{"compound": "Ni4GaSn2Sb", "space_group": "I4/mmm", "method": "r²SCAN+rVV10", "conventional cell volume (Z = 2) [Å³]": 267.6}
{"compound": "InGa2PBi2", "space_group": "I-4m2", "method": "DFT (PBEsol)", "unit-cell volume [Å³]": 350.9, "number of formula units Z": 2, "volume per atom [Å³]": 29.24}
{"compound": "ReNbTe4", "space_group": "P3m1", "method": "rev-vdW-DF2", "unit cell volume [Å³]": 155.7, "number of formula units Z": 1}
{"compound": "IrRh2Zn", "space_group": "I-4m2", "method": "PET-OMAD-S (machine-learned potential)", "conventional cell volume [Å³]": 108.2, "number of formula units Z": 2, "volume per atom [Å³]": 13.53}
{"compound": "hcp Li", "space_group": "P63/mmc", "method": "DFT-LDA", "unit cell volume (2 atoms) [Å³]": 37.96, "volume per atom [Å³]": 18.98}
{"compound": "geikielite (MgTiO3)", "space_group": "R-3", "method": "vdW-DF-cx", "unit cell volume (hexagonal axes, Z = 6) [Å³]": 308.4, "volume per atom [Å³]": 10.28}
{"compound": "GeS2", "space_group": "P63mc", "method": "rVV10", "unit cell volume [Å³]": 122.5, "number of formula units Z": 2}
{"compound": "As4Se2S3", "space_group": "P21/m", "method": "r²SCAN+rVV10", "volume of the conventional unit cell (Z = 2) [Å³]": 473.9}